First-principles data

compound & space group & case & functional & frequency at which the normalised accumulated lattice thermal conductivity for 100 nm crystallites reaches 50% [cm⁻¹] & frequency at which the normalised accumulated lattice thermal conductivity for 100 nm crystallites reaches 90% [cm⁻¹] \\
\hline
CaCuO2 & Cmmm & at 600 K & DFT-r2SCAN & 126 & 349 \\
Ca2BeSi2O7 & P-421m & at 300 K & DFT-r2SCAN & 104 & 450 \\
BaHfGe$_{2}$O$_{7}$ & C2, monoclinic & temp. 300 K & DFT-r2SCAN & 75 & 235 \\
Ba$_{2}$MnZrSe$_{5}$ & Cmc2$_{1}$, orthorhombic & temp. 300 K & r2SCAN+rVV10 & 40 & 100 \\
NbNiIn & F$\bar{4}$3m, cubic & temp. 300 K & DFT-r2SCAN & 100 & 181 \\
double perovskite Ba$_{2}$CaTeO$_{6}$ & - & temp. 300 K & DFT-r2SCAN & 89 & 275 \\
LaCuSe$_{2}$ & P2/m, monoclinic & temp. 300 K & r2SCAN+rVV10 & 38 & 84 \\
HfRuIrGa & F$\bar{4}$3m, cubic & temp. 600 K & DFT-r2SCAN & 98 & 174 \\
elpasolite K$_{2}$NaAlH$_{6}$ & - & temp. 300 K & DFT-r2SCAN & 86 & 241 \\
GaIrS$_{3}$ & P2$_{1}$/m, monoclinic & temp. 300 K & r2SCAN+rVV10 & 75 & 139 \\
RbTlMgF$_{4}$ & I4mm, tetragonal & temp. 300 K & DFT-r2SCAN & 118 & 344 \\
Cs$_{2}$Sr$_{2}$BiSb & P4mm, tetragonal & temp. 300 K & r2SCAN+rVV10 & 36 & 122 \\
gallium(II) oxide (GaO) & Imm2, orthorhombic & temp. 600 K & DFT-r2SCAN & 98 & 198 \\
Ba$_{6}$Te$_{3}$SeS$_{2}$ & C2/m, monoclinic & temp. 600 K & r2SCAN+rVV10 & 43 & 83 \\
Cr$_{4}$SnS$_{8}$ & F$\bar{4}$3m, cubic & temp. 300 K & DFT-r2SCAN & 71 & 154 \\
Ca$_{3}$AlN$_{3}$ & P2$_{1}$/c, monoclinic & temp. 600 K & DFT-r2SCAN & 81 & 290 \\